First-principles data

Q: What does r2SCAN+U give for Mn3Al8O18 (P-1)?
A: The conventional cell volume (Z = 2) is 520.8 Å³ and the volume per atom is 8.980 Å³.

Task: estimate the HSE result for BaHOBr (P63mc).
Answer: cell volume V 190.9 Å³ and number of atoms in the cell 8